DFT results

compound	space group	system	method	result
tetragonal ScB4As5	No. 82	-	PET-MAD-S 1.6+D3(BJ) (machine-learned potential)	atomic volume 15.9 Å³ per atom
cubic ordered In0.875Al0.125Sb	No. 216	n-type carriers	HSE06+SOC	thermoelectric power (TEP) at 300 K with doping of 1e+18 per cubic centimetre -96 μV/K; thermoelectric power (TEP) at 300 K with doping of 1e+19 per cubic centimetre -33 μV/K
tetragonal Sr-Al-Ga compound SrAlGa5	No. 99	-	optB88-vdW	average DOS within approximately ±0.4 eV of the Fermi level 0.314 states/eV per atom
Cu2CrS4	P-42m	-	rVV10	lowest q = 0 optical phonon frequency ν_opt (minus sign if imaginary) 89.93 cm⁻¹